Computed values

Q: What does r²SCAN give for FeRh2Se4 in #12?
A: The second-order elastic constant C11 is 107 GPa, the second-order elastic constant C12 is 48.9 GPa, the second-order elastic constant C13 is 50.8 GPa, the second-order elastic constant C22 is 157 GPa, the second-order elastic constant C23 is 77.6 GPa and the second-order elastic constant C33 is 129 GPa.